DFT results

Ni4Au (C2/m)
functional: HSEsol
remark: another spin order may be lower
net moment: 3.54 μB/formula unit

Mn4FeRh (Cmmm)
functional: r²SCAN
remark: the magnetic order is undecided
net moment: 0.00 μB/formula unit

Sc2TeSe (Fd-3m)
functional: r²SCAN
net moment: 0.00 μB/formula unit

GaRh5S8 (F-43m)
functional: r²SCAN
net moment: 2.00 μB/formula unit